formula & space group & system & method & remark & result & experiment \\
\hline
CdNaO$_4$P & Pnma, no. 62 & - & r2SCAN shifted to the HSE06 gap & - & n$_∞$ 1.65; electronic dielectric constant 2.71; real part of the complex refractive index at 589 nm 1.66; long-wavelength refractive-index anisotropy 0.012; 589 nm birefringence 0.014; ν$_d$ 60 & - \\
KO$_3$Sb & Fd-3m, no. 227 & - & r2SCAN & - & net magnetization 0.00 μ_B/atom & - \\
TiNbIn & P63/mmc & - & r2SCAN & - & average partial charge on titanium by Bader partitioning 1.04 e; average partial charge on niobium by Bader partitioning 0.07 e; average partial charge on indium by Bader partitioning -1.11 e & - \\
GeP$_3$ & R-3m, no. 166 & - & r2SCAN & - & ρλ along the worst axis 26.9 ×10⁻¹⁶ Ω m² & - \\
Tb2ZrSe5 & Pnma & - & r2SCAN & - & m$_e$* along b 0.45 mₑ; electron m* (∥ c) 1.0 mₑ; electron effective mass along the a axis 1.6 mₑ & - \\
BeCN$_2$ & Cm, no. 8 & - & r2SCAN & - & powder SHG coefficient 11.1 pm/V; largest nonlinear optical coefficient d with fundamental and second harmonic polarised in the same direction 18.6 pm/V; Miller's rule coefficient Δ 0.379 pm/V & - \\
Br$_3$Lu & R-3c, no. 167 & - & HSE06 & - & calculated direct band gap 5.27 eV & - \\
orthorhombic ZrPtGe(100)/tetragonal AlInP$_2$(001) [zincblende (100)] interface & - & - & r2SCAN+rVV10 & - & shortest interatomic distance across the interface 2.35 Å; interface dipole (ID) -0.51 eV & - \\
InSc$_2$Sn & P4/mmm, no. 123 & - & r2SCAN & - & imaginary part of the interband dielectric function at 3 eV 15; imaginary part of the interband dielectric function at 5 eV 9.4 & - \\
CoRu$_2$W & P4/mmm, no. 123 & recoil-free γ-ray resonance absorption by ruthenium-99 & r2SCAN & - & Ru Mössbauer shift δ (w.r.t. Ru metal) 0.06 mm/s & - \\
baddeleyite (O$_2$Zr) & - & N replacing O neighboring C replacing O (N$_{\mathrm{O}}$–C$_{\mathrm{O}}$) & HSE06 & C_O(+6) may not be converged; a level of C_O–N_O may be missing & E$_{bind}$ (energy cost of separating the pair) for (C$_{\mathrm{O}}$–N$_{\mathrm{O}}$)[5+] formed from C$_{\mathrm{O}}$[6+] + N$_{\mathrm{O}}$[-] 3.04 eV & - \\
Ag2InSnSb2 & R3m & -0.75% uniaxial strain along [0001] & BEEF-vdW & - & DOS within ~0.2 eV of E$_F$ 0.448 states/eV per atom; ΔE vs. the undeformed cell 0.005 meV/atom; uniaxial tensile stress (negative in compression) -0.141 GPa & - \\
C$_{24}$H$_{20}$BCs & I-42m, no. 121 & - & HSE06 & - & calculated direct band gap 4.82 eV; calculated E$_{gap}$ with SO coupling 4.78 eV & - \\
CGe$_4$Si & P3m1, no. 156 & - & r2SCAN+SOC & - & volume 18.7 Å^3/atom & - \\
Ba3Ru2O9 & R-3c & at 600 K & r2SCAN & - & median mean free path of heat-carrying phonons 9.3 nm; median velocity of the phonons responsible for heat conduction 2.2 km s⁻¹; median τ of heat-carrying phonons 3.6 ps & - \\
CaFe$_2$O$_5$Sr & Pna2$_1$, no. 33 & - & r2SCAN+U & - & Fe 3d PDOS per atom integrated over occupied states 5.7; centre of gravity of the occupied Fe 3d states with respect to the top of the valence band -5.78 eV; O 2p PDOS per atom integrated over occupied states 5.3; centre of gravity of the occupied O 2p states with respect to the top of the valence band -2.85 eV & - \\
In$_2$LaS$_4$ & Cmmm, no. 65 & - & r2SCAN & - & DOS within ~0.4 eV of E$_F$ 0.151 states/eV per atom & - \\
diamond (C) & - & - & HSE06 & - & calculated bandgap energy 5.34 eV & band gap 5.47 eV (diamond, undoped) \\
Rh2SiAs & Pmn21 & - & r2SCAN & - & imaginary part of the interband dielectric function at 0.5 eV 4.0; imaginary part of the interband dielectric function at 0.75 eV 4.2; imaginary part of the interband dielectric function at 1 eV 9.2; imaginary part of the interband dielectric function at 1.25 eV 12; imaginary part of the interband dielectric function at 1.5 eV 15; imaginary part of the interband dielectric function at 2 eV 19 & - \\
Bi$_2$S$_2$Se & R-3m, no. 166 & - & r2SCAN shifted to the HSE06 gap + SOC & - & calculated absorption onset relative to the band gap 0.16 eV; direct absorption onset at α = 10 μm⁻¹ 1.56 eV; α$_{dir}$(589 nm) 35 per μm; photovoltaic efficiency limit of a 0.5 μm film from direct optical transitions 19.4 % & - \\
F$_6$K$_2$Mn & Fm-3m, no. 225 & - & r2SCAN+U & - & EFG V$_{zz}$ (K) 0.00 ×10²¹ V/m²; EFG V$_{zz}$ (Mn) 0.00 ×10²¹ V/m²; EFG V$_{zz}$ (F) 12.4 ×10²¹ V/m²; quadrupole asymmetry parameter for fluorine 0.00 & - \\
Cs$_2$LiPS$_4$ & P-1, no. 2 & - & r2SCAN+rVV10 shifted to the HSE06 gap & - & n$_∞$ 1.97; electronic dielectric constant 3.88; real part of the complex refractive index at 589 nm 2.03; long-wavelength refractive-index anisotropy 0.012; 589 nm birefringence 0.014; ν$_d$ 24 & - \\
AgCr$_2$O$_8$Y & I-4, no. 82 & - & r2SCAN & - & Ag c-axis RMS displacement at 298 K 0.098 Å; rms displacement of Ag perpendicular to c at 298 K 0.109 Å; Y c-axis RMS displacement at 298 K 0.077 Å; rms displacement of Y perpendicular to c at 298 K 0.077 Å; Cr c-axis RMS displacement at 298 K 0.081 Å; rms displacement of Cr perpendicular to c at 298 K 0.072 Å & - \\
As$_2$CsSe$_3$ & Pnma, no. 62 & vacant As site (Va$_{\mathrm{As}}$), growth environment most conducive to this defect, lattice site 4c (0.49, 0.25, 0.78) & r2SCAN+rVV10 with HSE06 band edges & - & defect formation energy with E$_F$ halfway between the VBM and CBM 1.19 eV & - \\